Simulation summary

Formula, Space group, Case, Theory, Remark, ΔH_f (E_F = E_VBM + E_g/2) [eV]
Sr₄AlNbO₈ (strontium aluminum niobium oxide), "P2₁/c, monoclinic", "La_Sr, 4e site, x = 0.21, y = 0.22, z = 0.55, in the growth limit that most favours the defect", r²SCAN with HSE06 band edges, further charges may be stable, -1.47
Al₂B₂BaO₇, "R32, rhombohedral", "Hᵢ, defect formation energy minimized over growth conditions", r²SCAN with HSE06 band edges, -, 0.99
ordered InAs₀.₅P₀.₅, "P4̄m2, tetragonal", "O_As, defect formation energy minimized over growth conditions", r²SCAN+rVV10 with HSE06 band edges, -, 1.45
Mg₄O₉Sb₂, "P3̄c1, trigonal", "Al_Mg, Wyckoff 4d, x = 1/3, y = 2/3, z = 0.02, chemical potentials most favourable to this defect", r²SCAN with HSE06 band edges, further charges may be stable, -0.03
ScAlO3 perovskite, Pnma, "O vacancy, site 8d at 0.19 0.56 0.69, in the growth that favours it most", r²SCAN with HSE06 band edges, -, 0.80
AgCd2AlTe4, I-42m, "Sr on Ag's site, in the growth that favours it most", r²SCAN+rVV10 with HSE06 band edges, -, 1.48
chalcopyrite BCuS₂, -, "Hᵢ, defect formation energy minimized over growth conditions", r²SCAN with HSE06 band edges, -, 2.13
CdPtGeO5, C2/c, "Pt on Cd's site, in equilibrium with the phases into which the crystal would decompose", r²SCAN with HSE06 band edges, further charges may be stable, 2.43
CaAgScS₃ (calcium silver scandium sulfide), "P2₁/m, monoclinic", "Va_Ag, defect formation energy minimized over growth conditions", r²SCAN with HSE06 band edges, further charges may be stable, -0.60
Ca4Si2O7F2, P21/c, "Ca vacancy, site 4e at 0.33 0.14 0.92, in the growth that favours it most", r²SCAN with HSE06 band edges, further charges may be stable, 0.50
arsenopyrite-type RuSbTe, "P2₁/c, monoclinic", "I_Te, defect formation energy minimized over growth conditions", r²SCAN with HSE06 band edges, -, 1.50
MgBe2S3, Cc, "Al on Mg's site, in the growth that favours it most", r²SCAN with HSE06 band edges, further charges may be stable, -0.58